r2SCAN+SOC run on Sc2HfZr4Ti in P4/mmm finished: orbital moments (spins along b, Zr) = -0.003 μB